Calculations on TiTe2Se (space group P21/m) with r2SCAN+D3(BJ) yield a unit cell volume (Z = 2) of 196.9 Å³ and a volume per atom of 24.62 Å³.
With PBEsol, we obtain for Mg2Al5 (space group I4/mmm) a unit cell volume (14 atoms) of 247.9 Å³.
Calculations on InPbSb (space group R3m) with r²SCAN yield a unit cell volume (hexagonal axes, Z = 6) of 572.9 Å³.
Calculations on Pd4Cu5 (space group I4/mmm) with EAM (force field) yield a unit cell volume (Z = 2) of 239.8 Å³.
With PET-OMat-S (machine-learned potential), we obtain for LiAgB2C2 (space group P-3m1) a unit cell volume of 53.27 Å³ and a number of atoms in the cell of 6.
With PBE, we obtain for ilmenite-type ZnSnO3 (space group R-3) a unit cell volume (hexagonal axes) of 357.6 Å³ and a number of formula units Z of 6.
Calculations on LiScTeSe (space group R3m) with revPBE yield a unit cell volume (hexagonal axes, 12 atoms) of 373.4 Å³ and a volume per atom of 31.12 Å³.
With LDA, we obtain for SnCdTe2 (space group P63mc) a unit cell volume (8 atoms) of 273.7 Å³.
With r²SCAN, we obtain for Mn5Ge2 (space group Ibam) a unit cell volume of 409.4 Å³ and a number of formula units Z of 4.
With r2SCAN+rVV10, we obtain for ScIr3B (space group Pm-3m) a unit cell volume (5 atoms) of 69.20 Å³ and a volume per atom of 13.84 Å³.
With r²SCAN, we obtain for CaAgO2 (space group Cmce) a unit cell volume of 429.1 Å³ and a number of atoms in the cell of 32.
With OFR2, we obtain for L11 PtCu a unit cell volume (hexagonal axes, 6 atoms) of 80.77 Å³ and a volume per atom of 13.46 Å³.